First-principles data

Task: estimate the r2SCAN meta-GGA result for Tl2SnI6 in Fm-3m.
Answer: cell volume (Z = 4) 1493 Å³

Task: estimate the HSE06 hybrid DFT result for BaSr3O8 in Fmmm, #69.
Answer: cell volume 766.8 Å³, number of formula units Z 4 and volume per atom 15.97 Å³

Task: estimate the DFT (PBE) result for Ag2VNbO6 in R3, #146.
Answer: cell volume (hexagonal axes, Z = 3) 363.4 Å³ and volume per atom 12.11 Å³

Q: What does mBEEF give for RbIO3 in Pmn2_1, #31?
A: The cell volume (10 atoms) is 197.1 Å³ and the volume per atom is 19.71 Å³.

Q: What does r2SCAN meta-GGA give for EuGeF in R-3m?
A: The cell volume (hexagonal axes, 18 atoms) is 364.3 Å³.

Task: estimate the r2SCAN+rVV10 result for In8Bi in P-31m.
Answer: cell volume (Z = 1) 239.0 Å³

Task: estimate the r2SCAN meta-GGA result for WTi2S6 in P-31m, #162.
Answer: cell volume 167.9 Å³ and number of formula units Z 1

Task: estimate the PET-OMat-S (machine-learned potential) result for Mn6Co5Ge in Cmmm, #65.
Answer: cell volume (Z = 2) 292.0 Å³